First-principles data

At the r2SCAN meta-GGA level, Ni3Ge4 (space group C2/m, no. 12) shows an average interband ε₂ between 800 and 2500 nm of 38.
According to HSE06 hybrid DFT, Co2PdSe4 (space group Fd-3m) has a calculated energy band gap of 0.00 eV.
According to r2SCAN meta-GGA, rock-salt InN (space group Fm-3m) has a K/G of 1.69, a P-wave velocity VP of 6.26 km s⁻¹, a shear wave velocity of 3.59 km s⁻¹, a Debye-averaged speed of sound of 3.99 km s⁻¹, a Debye temp. of 511 K and a theoretical minimum κL of 1.4 W/m-K. In the lab, InN (P63mc) shows a Debye temperature of 660 K (298 K).
At the HSE06 with spin–orbit coupling level, electrons in Li2Nb4O11 (space group C2/m) shows a max. power factor/τ (T = 300 K) of 8.5 ×10¹⁰ W/(m K² s), a max. power factor/τ (T = 600 K) of 15 ×10¹⁰ W/(m K² s) and a max. power factor/τ (T = 900 K) of 19 ×10¹⁰ W/(m K² s).